Simulation summary

1. Y-Ir-Ag compound Y₃IrAg (Fmmm, orthorhombic): r2SCAN meta-GGA mean Bader basin volume (Y) 18.1 Å³, mean Bader basin volume (Ir) 34.1 Å³, mean Bader basin volume (Ag) 34.1 Å³
2. NaTl₂CeBr₆ (sodium thallium cerium bromide) (P2₁/c, monoclinic): r²SCAN+U mean Bader charge (Na) 0.88 e, mean Bader charge (Tl) 0.72 e, mean Bader charge (Ce) 1.99 e, mean Bader charge (Br) -0.72 e
3. Sr₁₀Si₁₀O (C2/m, monoclinic), Ba_Sr (14-fold site), 1 out of 20: rMS-RPBEl (remark: doubtful: it includes the strain energy of another functional's geometry) substitution energy 0.63 eV
4. Ca₃EuZr₄O₁₂ (calcium europium zirconium oxide) (Pm, monoclinic), Eu-151 Mossbauer data: r2SCAN meta-GGA isomer shift against EuF3 (Eu) -11.1 mm/s, quadrupole coupling (Eu) -12.81 mm/s, field gradient Vzz (Eu) -10.2 ×10²¹ V/m², field gradient's asymmetry (Eu) 0.08
5. AgCu₃V₄O₁₂ (silver copper vanadium oxide) (Im3̄, cubic): r2SCAN meta-GGA absorption of a small sphere in water (400 to 700 nm) 16 μm²/μm³, absorption of a small sphere in water (700 to 1350 nm) 8.9 μm²/μm³
6. Ba-Ru compound BaRu (P6₃/mmc, hexagonal): DFT-LDA volume 27.8 Å³ per atom
7. hexagonal ZrTe (112̄0) covered by rhombohedral Sb (0001): r²SCAN+rVV10 work of separation 0.779 J/m², shortest distance across 2.96 Å, contact potential 0.788 eV
8. MgHgZn₂S₄ (magnesium mercury zinc sulfide) (I4̄2m, tetragonal): r2SCAN meta-GGA volume 21.8 Å³ per atom
9. Pt-Pd-Ni compound Pt₂PdNi₄ (C2/m, monoclinic), opposite spins on successive (010) layers: GGA-PBEsol (remark: doubtful: a label or description may not fit the structure that was computed) density of states within about 0.4 eV of the Fermi level 1.913 states/eV per atom, largest spin moment on one atom 0.495 μB, energy relative to the ferromagnetic start 39.03 meV per Ni atom
10. ScNi₆P₄ (scandium nickel phosphide) (P6̄m2, hexagonal): GGA-PBEsol lowest optical phonon at the zone centre (negative if imaginary) 105.9 cm⁻¹, resistivity from phonons at 300 K (in the basal plane) 38.91 μΩ cm, resistivity from phonons at 300 K (along c) 22.52 μΩ cm, electron-phonon coupling constant λ 0.281, electrons' mean free path at 300 K 5.676 nm
11. orthorhombic ZrSi (111) on top of orthorhombic PtF₄ (110): r²SCAN+rVV10 with HSE06 band edges (remark: this method failed a lab check: a barrier's change between two metals on one substrate) electron barrier 1.09 eV, hole barrier 2.21 eV
12. BaGa(BO₃)F₂ (P6₃/m, hexagonal), Cl_O: HSE06 hybrid DFT transition level above valence band (+1/-1) 5.77 eV, transition level below conduction band (+1/-1) 1.44 eV
13. Ba₂FeWO₆ (barium iron tungsten oxide) (R3̄m, rhombohedral), neutral V_O, Wyckoff site 18h, x = 0.16, y = 0.84, z = 0.46, oxygen-rich growth: r²SCAN+U change of net moment 0.0 μB
14. SrCuCr₂O₈ (strontium copper chromium oxide) (P1̄, triclinic), 300 K: r2SCAN meta-GGA lattice thermal conductivity within one 100 nm grain (a) 1.1 W/(m K), lattice thermal conductivity within one 100 nm grain (b) 1.7 W/(m K), lattice thermal conductivity within one 100 nm grain (c) 1.0 W/(m K)
15. Cu as an interstitial at the interface of In0.5Al0.5As on In0.5Ga0.5As(001), 1.44×10¹⁴ per cm²: r2SCAN meta-GGA energy relative to the main interface site (as an interstitial, in the interior of In0.5Ga0.5As) -0.06 eV, energy relative to the main interface site (as an interstitial, in the interface) 0.00 eV, energy relative to the main interface site (as an interstitial, in the interior of In0.5Al0.5As) 0.02 eV
16. tellurium dioxide (Ima2, orthorhombic): r2SCAN meta-GGA powder d 5.56 pm/V, largest d with pump and harmonic polarised alike 10.0 pm/V, Miller ratio 0.133 pm/V
17. CaAuSn (Imm2): r2SCAN meta-GGA mean Bader charge (Ca) 1.41 e, mean Bader charge (Au) -1.16 e, mean Bader charge (Sn) -0.25 e
18. Mo₂SBr₂ (Cmcm, orthorhombic): r²SCAN+rVV10 shifted to the HSE06 gap refractive index at 589 nm (along a) 3.09, refractive index at 589 nm (along b) 3.44, refractive index at 589 nm (along c) 3.94
19. K2LiP (R3m): GGA-PBEsol lowest optical phonon at the zone centre (negative if imaginary) 105.2 cm⁻¹
20. LiTi₃S₆ (lithium titanium sulfide) (P3̄m1, trigonal): r²SCAN+rVV10 rms displacement at 298 K (Li, c) 0.123 Å, rms displacement at 298 K (Li, perpendicular to c) 0.142 Å, rms displacement at 298 K (Ti, c) 0.103 Å, rms displacement at 298 K (Ti, perpendicular to c) 0.097 Å, rms displacement at 298 K (S, c) 0.090 Å, rms displacement at 298 K (S, perpendicular to c) 0.084 Å
21. Fe-Rh-Pd compound Fe₄RhPd₅ (C2/m, monoclinic): r2SCAN meta-GGA net moment 1.58 μB per atom
22. orthorhombic Bi₂MoO₆ (110) covered by tetragonal In (101): r²SCAN+rVV10 (remark: this method failed a lab check: work of separation) work of separation 0.540 J/m²
23. UO2(SeO3) (P21/m): r²SCAN+rVV10 electrons per atom (filled shells, U 6d) 1.7, band centre from the valence band top (filled shells, U 6d) -3.30 eV, electrons per atom (filled shells, U 5f) 2.6, band centre from the valence band top (filled shells, U 5f) -1.74 eV, electrons per atom (filled shells, Se 4p) 2.0, band centre from the valence band top (filled shells, Se 4p) -4.66 eV
24. ZnC₄N₂H₄I₂ (P2₁/m, monoclinic): r²SCAN+rVV10 electron mass (along b) 1.8 m_e, electron mass (at 10° from [101]) 4.4 m_e, electron mass (along [10−1]) 15 m_e